First-principles data

Within SCAN, antiperovskite Ca<sub>3</sub>SnO is found to have a volume of the conventional unit cell (Z = 1) of 111.8 Å³. Mg<sub>2</sub>FeH<sub>6</sub> (P-3m1, No. 164) was studied in r²SCAN, where its volume of the conventional unit cell (Z = 1) equals 78.93 Å³. Within PBE+U, Li<sub>3</sub>FeSiO<sub>5</sub> (P1, No. 1) is found to have a volume of the conventional unit cell (20 atoms) of 167.0 Å³. LaThPt<sub>4</sub>Si<sub>4</sub> (Cmmm, No. 65) was studied in HSE06, where its volume of the conventional unit cell (20 atoms) equals 360.0 Å³ and its volume per atom equals 18.00 Å³. Pd<sub>3</sub>Zn<sub>3</sub>Si (R-3m, No. 166) was studied in r²SCAN, where its volume of the conventional unit cell (hexagonal axes) equals 318.2 Å³ and its number of atoms in the cell equals 21. Within r²SCAN, LuSnSbO6 (P312) is found to have a volume of the conventional unit cell (9 atoms) of 114.4 Å³ and a volume per atom of 12.71 Å³. Within GFN1-xTB (tight binding), AlB<sub>3</sub>N<sub>2</sub>As<sub>2</sub> (P3m1, No. 156) is found to have a volume of the conventional unit cell of 90.47 Å³, a number of formula units Z of 1 and a volume per atom of 11.31 Å³. Zr2CSe (R-3m) was studied in r²SCAN, where its volume of the conventional unit cell (hexagonal axes) equals 200.2 Å³ and its number of formula units Z equals 3.